Within r²SCAN, GaLaSi [#156] is found to have a formation energy relative to the convex hull of 10 meV per atom, an atomisation energy per atom of 4.61 eV per atom, a N(E_F) of 0.24 per eV per atom, a Sommerfeld parameter γ from the bare DOS at E_F of 1.68 mJ/(mol K²) and a density of 5.78 g/cm³.
Al2NiRh4Zn [#123] was studied in r²SCAN, where its formation energy relative to the convex hull equals 24 meV per atom, its atomisation energy per atom equals 5.10 eV per atom, its N(E_F) equals 0.35 per eV per atom, its Sommerfeld parameter γ from the bare DOS at E_F equals 6.64 mJ/(mol K²) and its density equals 9.38 g/cm³.
Within r²SCAN, CoNi14Pd [#38] is found to have a formation energy relative to the convex hull of 44 meV per atom, an atomisation energy per atom of 4.59 eV per atom, a N(E_F) of 1.16 per eV per atom, a Sommerfeld parameter γ from the bare DOS at E_F of 43.8 mJ/(mol K²) and a density of 9.40 g/cm³.
Hf2Mn3Ge [P63/mmc] was studied in r²SCAN, where its formation energy relative to the convex hull equals 50 meV per atom, its atomisation energy per atom equals 4.74 eV per atom, its N(E_F) equals 0.47 per eV per atom, its Sommerfeld parameter γ from the bare DOS at E_F equals 6.60 mJ/(mol K²), its density equals 10.23 g/cm³ and its formation energy with SOC equals -0.364 eV per atom.
MnSi2VY [#119] was studied in r²SCAN, where its formation energy relative to the convex hull equals 18 meV per atom, its atomisation energy per atom equals 4.93 eV per atom, its N(E_F) equals 0.50 per eV per atom, its Sommerfeld parameter γ from the bare DOS at E_F equals 5.85 mJ/(mol K²) and its density equals 4.95 g/cm³.
Na3NiO8Sn3 [#166] was studied in r2SCAN+U, where its formation energy relative to the convex hull equals 139 meV per atom, its N(E_F) equals 0.08 per eV per atom, its Sommerfeld parameter γ from the bare DOS at E_F equals 2.7 mJ/(mol K²), its density equals 5.27 g/cm³ and its formation energy with SOC equals -1.728 eV per atom.
Within r²SCAN, Cu2In5Zr4 [#10] is found to have a formation energy relative to the convex hull of 35 meV per atom, an atomisation energy per atom of 4.21 eV per atom, a N(E_F) of 0.68 per eV per atom, a Sommerfeld parameter γ from the bare DOS at E_F of 17.6 mJ/(mol K²) and a density of 7.87 g/cm³.
MgPd2Sr2 [#12] was studied in r²SCAN, where its formation energy relative to the convex hull equals 10 meV per atom, its atomisation energy per atom equals 3.26 eV per atom, its N(E_F) equals 0.43 per eV per atom, its Sommerfeld parameter γ from the bare DOS at E_F equals 5.05 mJ/(mol K²) and its density equals 5.21 g/cm³.
ScHf2Pt9 [P4/mmm] was studied in r²SCAN, where its formation energy relative to the convex hull equals 0.0 meV per atom, its atomisation energy per atom equals 6.81 eV per atom, its N(E_F) equals 0.32 per eV per atom, its Sommerfeld parameter γ from the bare DOS at E_F equals 8.9 mJ/(mol K²), its density equals 18.7 g/cm³ and its formation energy with SOC equals -1.128 eV per atom.
Within r²SCAN, ordered Hf0.5Zr2.5In2 [#123] is found to have a formation energy relative to the convex hull of 23 meV per atom, an atomisation energy per atom of 4.79 eV per atom, a N(E_F) of 0.70 per eV per atom, a Sommerfeld parameter γ from the bare DOS at E_F of 8.25 mJ/(mol K²), a density of 8.16 g/cm³ and a formation energy with SOC of -0.351 eV per atom.
Within r²SCAN, Mg2Sn2SrZn2 [#166] is found to have a formation energy relative to the convex hull of 82 meV per atom, an atomisation energy per atom of 2.41 eV per atom, a N(E_F) of 0.18 per eV per atom, a Sommerfeld parameter γ from the bare DOS at E_F of 3.01 mJ/(mol K²), a density of 5.05 g/cm³ and a formation energy with SOC of -0.315 eV per atom.
As2Ca2Rh [#12] was studied in r²SCAN, where its formation energy relative to the convex hull equals 85 meV per atom, its atomisation energy per atom equals 4.13 eV per atom, its N(E_F) equals 0.39 per eV per atom, its Sommerfeld parameter γ from the bare DOS at E_F equals 4.60 mJ/(mol K²) and its density equals 5.13 g/cm³.
Ba4O12Pu3Sr [#229] was studied in r²SCAN, where its formation energy relative to the convex hull equals 37 meV per atom, its atomisation energy per atom equals 5.86 eV per atom, its N(E_F) equals 0.75 per eV per atom, its Sommerfeld parameter γ from the bare DOS at E_F equals 35.4 mJ/(mol K²), its density equals 7.55 g/cm³ and its formation energy with SOC equals -3.214 eV per atom.
Ga10IrLa2 [#139] was studied in r²SCAN, where its formation energy relative to the convex hull equals 0.0 meV per atom, its atomisation energy per atom equals 3.93 eV per atom, its N(E_F) equals 0.29 per eV per atom, its Sommerfeld parameter γ from the bare DOS at E_F equals 8.8 mJ/(mol K²), its density equals 7.65 g/cm³ and its formation energy with SOC equals -0.595 eV per atom.
OsReTi2 [#225] was studied in r²SCAN, where its formation energy relative to the convex hull equals 22 meV per atom, its atomisation energy per atom equals 6.88 eV per atom, its N(E_F) equals 0.68 per eV per atom, its Sommerfeld parameter γ from the bare DOS at E_F equals 6.36 mJ/(mol K²), its density equals 13.27 g/cm³ and its formation energy with SOC equals -0.611 eV per atom.
Sb5U3V [#193] was studied in r²SCAN, where its formation energy relative to the convex hull equals 0.0 meV per atom, its atomisation energy per atom equals 4.36 eV per atom, its N(E_F) equals 0.59 per eV per atom, its Sommerfeld parameter γ from the bare DOS at E_F equals 12.51 mJ/(mol K²), its density equals 9.93 g/cm³ and its formation energy with SOC equals -0.597 eV per atom.
CoIrNi14 [#38] was studied in r²SCAN, where its formation energy relative to the convex hull equals 22 meV per atom, its atomisation energy per atom equals 4.80 eV per atom, its N(E_F) equals 1.12 per eV per atom, its Sommerfeld parameter γ from the bare DOS at E_F equals 42.1 mJ/(mol K²), its density equals 10.25 g/cm³ and its formation energy with SOC equals 0.014 eV per atom.
Within r²SCAN, Th5Ge4As [I4/m] is found to have a formation energy relative to the convex hull of 0.0 meV per atom, an atomisation energy per atom of 5.88 eV per atom, a N(E_F) of 0.32 per eV per atom, a Sommerfeld parameter γ from the bare DOS at E_F of 7.6 mJ/(mol K²), a density of 9.01 g/cm³ and a formation energy with SOC of -1.079 eV per atom.
Within r²SCAN, AgCaInSr [#216] is found to have a formation energy relative to the convex hull of 65 meV per atom, an atomisation energy per atom of 2.66 eV per atom, a N(E_F) of 0.69 per eV per atom, a Sommerfeld parameter γ from the bare DOS at E_F of 6.56 mJ/(mol K²) and a density of 4.96 g/cm³.
Within r²SCAN, Y5SnGe2 [I4/mcm] is found to have a formation energy relative to the convex hull of 31 meV per atom, an atomisation energy per atom of 4.83 eV per atom, a N(E_F) of 0.65 per eV per atom, a Sommerfeld parameter γ from the bare DOS at E_F of 12.32 mJ/(mol K²), a density of 5.56 g/cm³ and a formation energy with SOC of -0.877 eV per atom.
InRh6Y12 [#204] was studied in r²SCAN, where its formation energy relative to the convex hull equals 69 meV per atom, its atomisation energy per atom equals 5.08 eV per atom, its N(E_F) equals 0.67 per eV per atom, its Sommerfeld parameter γ from the bare DOS at E_F equals 30.0 mJ/(mol K²) and its density equals 6.16 g/cm³.
Within r²SCAN, CaPd7Sb2 [#139] is found to have a formation energy relative to the convex hull of 79 meV per atom, an atomisation energy per atom of 4.07 eV per atom, a N(E_F) of 0.34 per eV per atom, a Sommerfeld parameter γ from the bare DOS at E_F of 8.0 mJ/(mol K²), a density of 9.28 g/cm³ and a formation energy with SOC of -0.474 eV per atom.
ScSr3Te8Y3 [#166] was studied in r2SCAN+rVV10, where its formation energy relative to the convex hull equals 42 meV per atom, its atomisation energy per atom equals 4.62 eV per atom, its N(E_F) equals 0.35 per eV per atom, its Sommerfeld parameter γ from the bare DOS at E_F equals 12.4 mJ/(mol K²), its density equals 5.24 g/cm³ and its formation energy with SOC equals -1.736 eV per atom.
Al2Co3CuHf2 [#156] was studied in r²SCAN, where its formation energy relative to the convex hull equals 130 meV per atom, its atomisation energy per atom equals 5.13 eV per atom, its N(E_F) equals 0.53 per eV per atom, its Sommerfeld parameter γ from the bare DOS at E_F equals 10.00 mJ/(mol K²), its density equals 9.27 g/cm³ and its formation energy with SOC equals -0.382 eV per atom.